Q: What does PBEsol+DMFT give for Mn3Fe9NiPt2 in Cm?
A: The electronic specific-heat coefficient γ is 223.8 mJ/(mol K²).

Task: estimate the PBEsol+DMFT result for PtRhB2 in I-4m2.
Answer: electronic specific-heat coefficient γ 5.316 mJ/(mol K²)

Q: What does PBEsol+DMFT give for La2NiCuSi4 in Amm2 (-2.4% biaxial strain in the (001) plane)?
A: The electronic specific-heat coefficient γ is 5.056 mJ/(mol K²).

Task: estimate the PBEsol+DMFT result for CoCu3Al4 in P4/mmm.
Answer: electronic specific-heat coefficient γ 8.592 mJ/(mol K²)

Task: estimate the PBEsol+DMFT result for rhombohedral vanadium(III) oxide (V2O3).
Answer: electronic specific-heat coefficient γ 78.00 mJ/(mol K²)

Task: estimate the PBEsol+DMFT result for Ti2FeAl3 in P63/mmc.
Answer: electronic specific-heat coefficient γ 22.566 mJ/(mol K²)

Q: What does PBEsol+DMFT give for HfZrMoN2 in Cm?
A: The electronic specific-heat coefficient γ is 3.785 mJ/(mol K²).

Task: estimate the PBEsol+DMFT result for Ba2TaNbO6 in P4/mmm.
Answer: electronic specific-heat coefficient γ 10.19 mJ/(mol K²)

Q: What does PBEsol+DMFT give for RuIrGa2 in P4/mmm?
A: The electronic specific-heat coefficient γ is 2.928 mJ/(mol K²).

Task: estimate the PBEsol+DMFT result for CrS2 in P-3m1.
Answer: electronic specific-heat coefficient γ 6.609 mJ/(mol K²)

Task: estimate the PBEsol+DMFT result for Co2Pt4AuNi in P4mm.
Answer: electronic specific-heat coefficient γ 111.28 mJ/(mol K²)

Task: estimate the PBEsol+DMFT result for a (101)-oriented surface of Ta3WRu2 in P4/mmm (t_film = 9.0 Å).
Answer: electronic specific-heat coefficient γ 12.498 mJ/(mol K²)

Task: estimate the PBEsol+DMFT result for Ti3C in Immm.
Answer: electronic specific-heat coefficient γ 11.008 mJ/(mol K²)

Q: What does PBEsol+DMFT give for RuNi2AgCu4 in R-3m?
A: The electronic specific-heat coefficient γ is 38.200 mJ/(mol K²).

Task: estimate the PBEsol+DMFT result for HfNi2Si2 in I4/mmm (+1.5% uniaxial strain along [100]).
Answer: electronic specific-heat coefficient γ 5.640 mJ/(mol K²)

Q: What does PBEsol+DMFT give for LaRu2GeP in I4mm (under biaxial strain of +1% in the (001) plane)?
A: The electronic specific-heat coefficient γ is 4.875 mJ/(mol K²).

Q: What does PBEsol+DMFT give for MgCu2-type ScNi2?
A: The electronic specific-heat coefficient γ is 5.013 mJ/(mol K²).

Task: estimate the PBEsol+DMFT result for Y2Ni3P4 in P-4m2.
Answer: electronic specific-heat coefficient γ 6.624 mJ/(mol K²)

Q: What does PBEsol+DMFT give for TaMoW2Co8 in P3m1?
A: The electronic specific-heat coefficient γ is 50.36 mJ/(mol K²).

Q: What does PBEsol+DMFT give for Ni5As in Cmmm?
A: The electronic specific-heat coefficient γ is 29.376 mJ/(mol K²).

Task: estimate the PBEsol+DMFT result for RuIn2 in P4/mmm.
Answer: electronic specific-heat coefficient γ 3.492 mJ/(mol K²)

Q: What does PBEsol+DMFT give for SrPdCuGe2 in I-4m2?
A: The electronic specific-heat coefficient γ is 5.880 mJ/(mol K²).

Q: What does PBEsol+DMFT give for Mn2Ga2Si in P-3m1 (under biaxial strain of -3% in the (0001) plane)?
A: The electronic specific-heat coefficient γ is 49.970 mJ/(mol K²).

Task: estimate the PBEsol+DMFT result for TiZnAl in P63/mmc.
Answer: electronic specific-heat coefficient γ 4.485 mJ/(mol K²)